DFT results

## CsCl-type LaMg
linear response in r²SCAN results
λ: 0.62